DFT results

With r2SCAN+U, harmonic, we obtain for W3TeO12 in P1 a minimum Γ-point optical phonon frequency using r2SCAN with a Hubbard U correction (imaginary modes negative) of 66 cm⁻¹, a max. phonon frequency at q = 0 (r2SCAN+U, without NAC) of 1061 cm⁻¹, a lowest phonon frequency at cell-doubling wave vectors (r2SCAN+U, negative if imaginary) of 50 cm⁻¹, a largest imaginary phonon frequency (r2SCAN+U, reported as negative, 0 if none) of 0 cm⁻¹, an upper limit of the r²SCAN+U phonon spectrum of 1062 cm⁻¹ and a r²SCAN+U mean phonon frequency ⟨ω⟩ of 406 cm⁻¹.